Simulation summary

When SNF in P-421c, no. 114 is calculated with rVV10, the cell volume V (Z = 8) is 350.0 Å³ and the volume per atom is 14.58 Å³. When ZnPb3Se2Te2 in R-3m, no. 166 is calculated with PET-OMAD-S (machine-learned potential), the cell volume V (hexagonal axes) is 669.4 Å³, the number of formula units Z is 3 and the volume per atom is 27.89 Å³. We ran r2SCAN+SOC on PtPdLiGa in P4mm and found that its cell volume V is 54.45 Å³ and its number of formula units Z is 1. When CaAsH in R3m is calculated with DFT-r2SCAN, the cell volume V (hexagonal axes, Z = 3) is 172.4 Å³.